DFT results

r²SCAN shifted to the HSE06 gap run on monoclinic RuCs2O2F4 (C2/m) finished: principal refractive index at 589 nm (axis inclined 39° to c) = 1.63, refractive index n along [010] at λ = 589 nm = 1.65, n(589 nm) at 40° from the a axis = 2.23
DFT-r2SCAN run on trigonal BiBa3Te2O9 (P-3m1) finished: light transmittance τ_v of a 10 nm layer = 79 %, width of the hyperbolic frequency range = 0.00 eV, average interband ε₂ between 800 and 2500 nm = 1.1
r²SCAN+rVV10 run on single-layer WSSe (Se side down) in contact with Mo(111) finished: unrelaxed interfacial cleavage energy = 1.101 J/m², height of the monolayer above the substrate surface = 2.288 Å, WF of the contact = 4.076 eV, sheet-induced vacuum level shift = 0.645 eV
PBEsol + SOC run on orthorhombic Sn2IrCa (Cmcm) finished: temperature coefficient of resistivity at 300 K = 0.35 % per K, 77 K resistivity = 5.0 μΩ-cm, 8 nm wire resistivity at 300 K along the best of three axes = 33 μΩ-cm, current-weighted MFP at 300 K = 8.3 nm, Drude momentum relaxation time at 300 K = 13 fs, electronic thermal conductivity κ_e at 300 K estimated using the Wiedemann-Franz law = 27 W m-1 K-1
DFT-r2SCAN run on orthorhombic BiGa2La6 (Immm) finished: electronic density of states at the Fermi level N(E_F) = 0.77 per eV per atom
DFT-r2SCAN run on monoclinic Ru2Nb3Ta2 (C2/m) finished: shortest Ta–Ru bond length = 2.73 Å, shortest Nb–Ru bond length = 2.78 Å, nearest-neighbour Nb–Nb distance = 2.79 Å
optB88-vdW run on Al4SeS3H4 (P1) (remark: doubtful: the cell isn't fully relaxed) finished: electron effective mass = 0.78 m_0
r²SCAN+rVV10 run on trigonal IrSHSe (P3m1) finished: EFG V_zz (H) = 1.84 ×10²¹ V/m², EFG asymmetry parameter η at the H site = 0.00, magnitude of the H quadrupole coupling constant = 0.127 MHz, highest-frequency H NQR line = 0.095 MHz, EFG V_zz (Se) = -11.1 ×10²¹ V/m², EFG asymmetry parameter η at the Se site = 0.00